r2SCAN+rVV10 gives PdAu2Bi4 [R-3m] a resistivity times mean free path along worst axis of 14.1 ×10⁻¹⁶ Ω m².

r2SCAN+rVV10 gives Cs6H3IBr2 [C2/m] a formation energy of -1.1 eV per atom.

r2SCAN + spin-orbit coupling gives conduction-band electrons in Ba2MgS3 [Pnma] a Seebeck coefficient at 600 K (doping 1e+18 per cm³) of -495 μV/K, a Seebeck coefficient at 600 K (doping 1e+19 per cm³) of -299 μV/K and a Seebeck coefficient at 600 K (doping 1e+20 per cm³) of -125 μV/K.

a dielectric-dependent hybrid + spin-orbit coupling predicts that LaAl0.25Sc0.75O3/KTaO3 on KTaO3(001) has a hole barrier from the first layer into the second of 0.087 eV, a calculated first layer's gap of 6.283 eV and a calculated second layer's gap of 3.775 eV.

DFT-r2SCAN predicts that Zr2Ag4Zn3 [Fmmm] has a resistivity times mean free path along worst axis of 20.9 ×10⁻¹⁶ Ω m².

r2SCAN+U predicts that TlCuPdF5 [Imma] has a net magnetic moment of 0.0 μB per atom.

DFT-r2SCAN gives HfZrFe [C2/m] a Curie Weiss temperature of 264 K.

DFT-r2SCAN gives Mg3AgAu2 [P-3m1] a unscreened plasma energy of free electrons of 7.86 eV, a least unscreened plasma energy over polarisations of 7.61 eV, a lowest plasmon of 7.81 eV, a plasmonic quality −ε1/ε2 at 633 nm of 1.5, a sunlight absorbed by an opaque piece of 16 % and a daylight through a 10 nm film of 22 %.

DFT-r2SCAN predicts that fluorite-type samarium dihydride has a unscreened plasma energy of free electrons of 4.51 eV, a lowest plasmon of 1.58 eV, an interband onset of 1.95 eV, a width of clear window above plasmon of 0.37 eV, a sunlight absorbed by an opaque piece of 53 % and a daylight through a 10 nm film of 64 %.

DFT-r2SCAN predicts that YScIrCu [F-43m] has a mean Bader basin volume (Y) of 14.1 Å³, a mean Bader basin volume (Sc) of 11.2 Å³, a mean Bader basin volume (Ir) of 29.7 Å³ and a mean Bader basin volume (Cu) of 19.1 Å³.

r2SCAN + spin-orbit coupling gives Fe3Pd6Cu2 [C2/m] a magnetic anisotropy constant of 1.11 MJ/m³, a magnetic anisotropy energy of 0.35 meV per magnetic atom, a magnetic anisotropy field of 3.1 T, a magnetic hardness parameter of 1.33, a bound on the energy product of 156 kJ/m³ and a spin magnetisation of 0.89 T.

r2SCAN+rVV10 gives the Sc3MgAu4 (211) surface [Im-3m] a surface energy of 1.5 J/m².

DFT-r2SCAN predicts that CeCu2NpO2S2 [P4mm] has a volume of 16 Å³ per atom.

r2SCAN+U predicts that PbMgCoF6 [P-31c] has a Curie Weiss temperature of -0.65 K.

DFT-HSE06 predicts that the H(i) defect in La3YO6 [R-3] has a transition level above valence band (+1/-1) of 3.40 eV and a transition level below conduction band (+1/-1) of 1.99 eV.

r2SCAN+rVV10 gives Rb4La3USe8 [R-3m] a nearest neighbours (U–Se) of 2.98 Å, a nearest neighbours (La–Se) of 3.02 Å and a nearest neighbours (Rb–Se) of 3.44 Å.

LAK gives WVSiGe3 [Amm2] a formation energy of 0.0 eV per atom.

DFT-r2SCAN gives IrPt4 [R-3m] (remark: metallic, and in good metals electrons carry most of the heat) a bulk over shear modulus of 3.64, a longitudinal sound speed of 4.30 km/s, a transverse sound speed of 1.93 km/s, a mean sound speed of 2.18 km/s, a Debye temperature of 262 K and a minimum lattice thermal conductivity of 0.74 W/(m K).

HISS gives the neutral v(Sn) defect (site 1 of 3) in In2Sn3S7 [P2_1/m] (48-atom cell) a calculated gap between filled and empty levels of 0.710 eV.

DFT-r2SCAN predicts that SrBe2N2 [I4/mcm] (at 600 K) has a lattice thermal conductivity within one 100 nm grain (a) of 9.3 W/(m K), a lattice thermal conductivity within one 100 nm grain (b) of 9.3 W/(m K) and a lattice thermal conductivity within one 100 nm grain (c) of 2.7 W/(m K).

DFT-r2SCAN predicts that TiAg2 [P6/mmm] has an electrons per atom (filled shells, Ti 3d) of 2.9, a band centre from the Fermi level (filled shells, Ti 3d) of -1.09 eV, an electrons per atom (filled shells, Ag 4d) of 9.8 and a band centre from the Fermi level (filled shells, Ag 4d) of -5.06 eV.

DFT-r2SCAN gives Ti6FeZn [I4/mmm] an electrons per atom (filled shells, Ti 3d) of 3.0, a band centre from the Fermi level (filled shells, Ti 3d) of -1.30 eV, an electrons per atom (filled shells, Fe 3d) of 6.9, a band centre from the Fermi level (filled shells, Fe 3d) of -1.91 eV, an electrons per atom (filled shells, Zn 3d) of 9.9 and a band centre from the Fermi level (filled shells, Zn 3d) of -7.49 eV.

r2SCAN+rVV10 with HSE06 band edges gives interstitial Ga in InGaS3 [Cmc21] (remark: further charges may be stable) a transition level above valence band (+3/+1) of 1.60 eV and a transition level below conduction band (+3/+1) of 1.17 eV.

DFT-r2SCAN gives alpha-AgF2 [Pbca] (at 300 K) a median speed (heat carriers along the worst direction) of 1.2 km/s and a median lifetime (heat carriers along the worst direction) of 5.0 ps.